DFT results

gamma-trisilicon tetranitride in Fd-3m, point defect Vac_N | HSE06 | transition level above valence band (0/-1): 4.49 eV | transition level below conduction band (0/-1): 0.26 eV
K2GeAs2 in Ibam, Ge on As's site | DD-RSH-CAM | transition level above valence band (+1/0): 0.01 eV | transition level below conduction band (+1/0): 1.95 eV | transition level above valence band (0/-1): 1.27 eV | transition level below conduction band (0/-1): 0.70 eV